DFT results

Compound	Symmetry	Theory	Mean force constant of Cs by r2SCAN [N/m]
CsIrS2	No. 194	r2SCAN, harmonic	50